First-principles data

## TiTa [P21/m]
DFT-r2SCAN results
(ρλ)_max (worst transport axis): 16.9 ×10⁻¹⁶ Ω m²
current spin polarization: 8 %

## CGe2Mo2Y2 [C2/m]
DFT-r2SCAN results
(ρλ)_max (worst transport axis): 44.3 ×10⁻¹⁶ Ω m²

## Al4Au3La2Pd [P-4m2]
DFT-r2SCAN results
(ρλ)_max (worst transport axis): 60.7 ×10⁻¹⁶ Ω m²

## Ga3Ir4MgSr2 [P-4m2]
DFT-r2SCAN results
(ρλ)_max (worst transport axis): 39.8 ×10⁻¹⁶ Ω m²

## Ru2Ta6Ti [C2/m]
DFT-r2SCAN results
(ρλ)_max (worst transport axis): 15.4 ×10⁻¹⁶ Ω m²

## Ag4Au3Pd2 [C2/m]
DFT-r2SCAN results
(ρλ)_max (worst transport axis): 14.5 ×10⁻¹⁶ Ω m²

## In7Mg4Sn [P-1]
DFT-r2SCAN results
(ρλ)_max (worst transport axis): 13.1 ×10⁻¹⁶ Ω m²

## InTi5 [P-62m]
DFT-r2SCAN results
(ρλ)_max (worst transport axis): 21.6 ×10⁻¹⁶ Ω m²
current spin polarization: 3 %

## HfMgZn3 [Cmcm]
DFT-r2SCAN results
(ρλ)_max (worst transport axis): 27.1 ×10⁻¹⁶ Ω m²

## AgInNi [Cmcm]
DFT-r2SCAN results
(ρλ)_max (worst transport axis): 11.9 ×10⁻¹⁶ Ω m²

## NaAg2BiO4 [P4/nmm]
DFT-r2SCAN results
(ρλ)_max (worst transport axis): 98.9 ×10⁻¹⁶ Ω m²

## Ba6Cl2Se3Te [C2/m]
r²SCAN+rVV10 results
(ρλ)_max (worst transport axis): 36.1 ×10⁻¹⁶ Ω m²

## CaCs3O8V2 [C2/m]
DFT-r2SCAN results
(ρλ)_max (worst transport axis): 333 ×10⁻¹⁶ Ω m²
current spin polarization: -100 %

## Al6Fe6Mg [Immm]
DFT-r2SCAN results
(ρλ)_max (worst transport axis): 35.8 ×10⁻¹⁶ Ω m²

## CuMg2Zr [P4mm]
DFT-r2SCAN results
(ρλ)_max (worst transport axis): 15.8 ×10⁻¹⁶ Ω m²
current spin polarization: -5 %

## InLa6Ru2 [C2/m]
DFT-r2SCAN results
(ρλ)_max (worst transport axis): 22.7 ×10⁻¹⁶ Ω m²

## Ag9Al2La3 [Immm]
DFT-r2SCAN results
(ρλ)_max (worst transport axis): 28.9 ×10⁻¹⁶ Ω m²